| Formula | Space group | Case | Method | Remark | Result |
|---|---|---|---|---|---|
| ZrSi2-type hafnium disilicide | - | dilute Cr impurity | r²SCAN | it replaces Hf; with a chemical potential of -1.71 eV for the replaced atom | dissolution energy from the elemental solute 0.75 eV |
| Zn4La5Ba | P4/mmm | - | r²SCAN | metallic, and in good metals electrons carry most of the heat | B/G ratio 1.92; longitudinal sound velocity vL 2.92 km s⁻¹; vt 1.62 km s⁻¹; Debye sound velocity vD 1.80 km s⁻¹; Debye temperature θD 171 K; κ_min 0.35 W/(m K) |